First-principles data

With r2SCAN+rVV10, we obtain for monoclinic Cs2AgIn3Te6 (C2/c) (temperature: 300) a lattice thermal conductivity along the c axis at 300 K (BTE, r2SCAN) of 0.21 W/mK. With r2SCAN shifted to the HSE06 gap, we obtain for CsAgTeF6 (P1) a direct absorption onset at α = 1 μm⁻¹ of 5.23 eV, a calculated optical absorption onset relative to Eg of 0.11 eV, a direct absorption onset at α = 10 μm⁻¹ of 6.36 eV, a linear absorption coefficient (direct transitions, 589 nm) of 0.00 per μm and an ideal solar conversion efficiency of a 0.5 micron thick PV cell without phonon-assisted absorption of 0.0 %. With r2SCAN+DMFT at 600 K with a fixed double counting, paramagnetic, we obtain for tetragonal Y2Co3P4 (P-4m2) a DMFT bandgap Eg in the PM phase of 0.0 eV, an effective mass enhancement from dynamical mean-field theory of 1.49, a Sommerfeld coefficient γ per formula unit from DMFT of 26.0 mJ/(mol K²), a largest unscreened (instantaneous) local moment along one axis within DMFT of 1.35 Bohr magnetons and a maximum single-axis long-lived local moment of the paramagnetic phase from DMFT of 0.31 Bohr magnetons. With r²SCAN, we obtain for LaCoCuAl5 (Imm2) a G-modulus of 63.6 GPa, a Young's modulus (Y) of 157 GPa, a Poisson's ratio of 0.23, a mass per unit volume of 4.78 g/cm3, a B of 96.9 GPa and a universal anisotropy index A^U of 0.22. With HSE, we obtain for the (010) orthorhombic BaSrZnAs2 surface (Cmc2_1) (top layer Ba, then As, from the bulk band edges) a surface electron affinity χ of 1.52 eV. With r²SCAN, we obtain for monoclinic ordered VW1.5Mo0.5 (C2/m) an imaginary part of the interband dielectric function at 0.5 eV of 66, an imaginary part of the interband dielectric function at 0.75 eV of 41, an imaginary part of the interband dielectric function at 1 eV of 36, an imaginary part of the interband dielectric function at 1.25 eV of 36, an imaginary part of the interband dielectric function at 1.5 eV of 32 and an imaginary part of the interband dielectric function at 2 eV of 25. Calculations on tetragonal Pb4SnS4Te (I4mm) (+1% uniaxial strain parallel to [100]) with PET-OMAD-S (machine-learned potential) yield an atomic volume of 27.7 Å³ per atom. With r²SCAN, we obtain for rhombohedral CmIrH6 (R-3m) a convex hull distance ΔE_hull of 0.0 meV atom⁻¹, a cohesive energy of 3.62 eV per atom, a mass per unit volume of 10.54 g/cm3, a total magnetization of 0.00 μB per formula unit and a formation energy per atom including spin-orbit coupling of -0.493 eV per atom. Calculations on Mg2AuZn6 (C2/m) with r²SCAN yield a product of resistivity and electron mean free path along the least favourable axis of 15.8 ×10⁻¹⁶ Ω m². With r²SCAN, we obtain for orthorhombic Ca5Mg2Ga2 (Cmce) a closest Ga–Ga contact distance of 2.47 angstrom, a shortest Ca–Ga distance of 3.15 angstrom and a shortest Ca–Mg distance of 3.41 angstrom. Calculations on Tl3Y2BiSe6 (C2/m) with r2SCAN+rVV10 shifted to the HSE06 gap yield a real part of the refractive index for E ∥ b at 589 nm of 3.55, a refractive index nearly perpendicular to (100) at a wavelength of 589 nm of 3.62 and a refractive index at 589 nm at 5° to the c axis of 3.75. With r²SCAN, we obtain for tetragonal Y5InGe2 (I4/mcm) a product of resistivity and electron mean free path along the least favourable axis of 51.3 ×10⁻¹⁶ Ω m² and a spin polarization of the current of -26 %. Calculations on a film of rock-salt NiO (100) on B3 BeTe (100) with r2SCAN+rVV10 yield a work of separation of 1.47 J/m^2, a minimum atom–atom distance between film and substrate of 1.53 angstrom and an interface dipole potential of -1.99 eV. Calculations on amorphous silicon calcium oxynitride (Si0.68Ca0.32O1.16N0.347) with r2SCAN+rVV10 (remark: a learned potential made the glass) yield an ε∞ of 2.85 and a static dielectric constant κ of 8.42. With r2SCAN shifted to the HSE06 gap, we obtain for Sr10CuRu4O20 (I4/m) a refractive index in the long-wavelength limit of 2.81, an ion-clamped dielectric constant of 7.91, a refractive index at 589 nm of 2.31, a long-wavelength refractive-index anisotropy of 0.746, a birefringence at 589 nm of 0.097 and a direct absorption onset at α = 1 μm⁻¹ of 1.08 eV. Calculations on tetragonal Mg30NiCoO32 (P4/mmm) with r2SCAN+U yield a K0 of 169 GPa.